Simulation summary

## TiZrAs (space group No. 62)
DFT-r2SCAN results
energy above hull: 0.0 meV/atom
cohesive energy: 5.51 eV/atom
states at Fermi level: 0.63 per eV per atom
unenhanced Sommerfeld coefficient: 4.44 mJ/(mol K²)
density: 6.68 g/cm³

## A15 V3As (space group No. 223)
PBEsol+DMFT results
electronic heat capacity coefficient γ: 5.304 mJ/(mol K²)

## Ti50Al50 metallic glass
DFT-r2SCAN results
remark: a learned potential made the glass; some cells are partly ordered
vibrational entropy at 300 K: 3.10 k_B per atom
zero-point energy: 43.9 meV/atom

## Ni3Gd2Si5 (space group No. 72)
DFT-r2SCAN results
energy above hull: 0.0 meV/atom
cohesive energy: 5.32 eV/atom
states at Fermi level: 0.25 per eV per atom
unenhanced Sommerfeld coefficient: 5.8 mJ/(mol K²)
density: 6.96 g/cm³

## AgAuZnGa (space group F-43m)
DFT-r2SCAN results
energy above hull: 96 meV/atom
cohesive energy: 2.72 eV/atom
states at Fermi level: 0.19 per eV per atom
unenhanced Sommerfeld coefficient: 1.80 mJ/(mol K²)
density: 11.33 g/cm³
formation energy with spin-orbit coupling: -0.075 eV/atom

## CuCo6Ta (space group No. 123), uniaxial strain ∥ [001]: +3%, transverse dimensions constant
PBEsol+DMFT results
electronic heat capacity coefficient γ: 89.68 mJ/(mol K²)

## SrYAl6 (space group Pmm2)
DFT-r2SCAN results
energy above hull: 100 meV/atom
cohesive energy: 3.71 eV/atom
states at Fermi level: 0.41 per eV per atom
unenhanced Sommerfeld coefficient: 7.76 mJ/(mol K²)
density: 3.28 g/cm³

## ordered Sn3PSe1.5S0.5 (space group No. 12)
r2SCAN+rVV10 results
energy above hull: 76 meV/atom
cohesive energy: 3.53 eV/atom
states at Fermi level: 0.36 per eV per atom
unenhanced Sommerfeld coefficient: 5.16 mJ/(mol K²)
density: 5.96 g/cm³
formation energy with spin-orbit coupling: -0.262 eV/atom

## SnAuPd (space group No. 216), cell parameters taken from AgAuSn
PBEsol+DMFT results
electronic heat capacity coefficient γ: 3.390 mJ/(mol K²)

## GaCu4La2Ge3 (space group No. 115)
DFT-r2SCAN results
energy above hull: 13 meV/atom
cohesive energy: 4.36 eV/atom
states at Fermi level: 0.37 per eV per atom
unenhanced Sommerfeld coefficient: 8.8 mJ/(mol K²)
density: 7.54 g/cm³

## PtRu5Sc6 (space group No. 65)
DFT-r2SCAN results
energy above hull: 0.0 meV/atom
cohesive energy: 5.85 eV/atom
states at Fermi level: 0.54 per eV per atom
unenhanced Sommerfeld coefficient: 15.2 mJ/(mol K²)
density: 8.18 g/cm³
formation energy with spin-orbit coupling: -0.734 eV/atom

## SnGaBa2Se5 (space group No. 36)
r2SCAN+rVV10 results
energy above hull: 49 meV/atom
cohesive energy: 4.12 eV/atom
states at Fermi level: 0.30 per eV per atom
unenhanced Sommerfeld coefficient: 6.30 mJ/(mol K²)
density: 5.50 g/cm³
formation energy with spin-orbit coupling: -1.402 eV/atom